Computed values

Li2CdSiS2Se2 [C2] by PET-MAD-S 1.6 (machine-learned potential) → K_0 41 GPa
SrCdZnO3 [P21/m] by DFT (r2SCAN) → hole effective mass at 2° from the a* axis 0.58 mₑ, m* of holes at 2° from the c-axis 13 mₑ, hole mass along the b-axis 16 mₑ
TiTa7Fe4Ir6Sn8 [P-4m2] by DFT (PBEsol) → largest site-resolved magnetic moment 0.86 μB, saturation magnetization 0.00 T, magnitude of the spin polarisation P at the Fermi energy 0.00 %, lowest energy among non-FM spin configurations, referenced to FM -16 meV per magnetic atom
YNiCuGa2 [I-4m2] by DFT (r2SCAN) → plasma frequency 5.86 eV, v_F,rms 6.03 ×10⁵ m/s, ρλ 9.09 ×10⁻¹⁶ Ω m², smallest principal plasma frequency 5.79 eV, ħω_p (max) 6.01 eV, product of resistivity and electron mean free path along the most favourable axis 8.77 ×10⁻¹⁶ Ω m²
Y2Mg [Cmcm] by DFT (r2SCAN) → reflectance at 450 nm 58 %, reflectance at 550 nm 58 %, reflectance at 633 nm 55 %, reflectance at 650 nm 54 %
Cd4ZnSTe2Se2 [C2] by DFT-LDA (remark: doubtful: it includes the strain energy of another functional's geometry) → ΔH_f -0.43 eV atom⁻¹
YAg4Si2 [Cmmm] by DFT (r2SCAN) → ε_2^inter(3 eV) 11, ε_2^inter(5 eV) 7.0
AgRhGeS4 [Imma] by r²SCAN+SOC (remark: The undoped crystal's own electrons and holes change the coefficient by 10 μV/K or more up to 10¹⁹ per cm³ at 900 K, and the second set's often at heavier doping and lower temperature too. Those values hang on the gap, and on giving electrons and holes the same relaxation time. r2SCAN usually makes a gap too narrow. HSE06 gives these bands a gap of 1.52 eV) → S (undoped, 600 K) -372 uV/K, S (undoped, 900 K) -337 uV/K
CrTi3C2N2 [P-6m2] by MACE-MPA-0 (machine-learned potential) → lowest optical phonon frequency at Γ (imaginary shown as negative) 94.48 1/cm
Gd2H2IBr3 [P3m1] by r²SCAN+rVV10 shifted to the HSE06 gap → direct optical absorption onset E_onset at 1 μm⁻¹ 4.38 eV, calculated offset of the absorption onset above the band gap 0.23 eV, direct optical absorption onset E_onset at 10 μm⁻¹ 5.02 eV, coefficient of direct absorption for 589 nm light 0.00 per μm, photovoltaic efficiency limit of a 0.5 μm film from direct optical transitions 0.0 %
VFe4AlSi2 [R-3m] by DFT (r2SCAN) → elastic shear modulus 175 GPa, Young's modulus 430 GPa, lateral contraction ratio ν 0.23, volumetric mass density 6.95 g/cm^3, bulk modulus B 262 GPa, universal anisotropy index A^U 0.00
h-YFeO3 [P63cm] by r²SCAN+U → largest sphere-integrated spin magnetisation 3.86 μB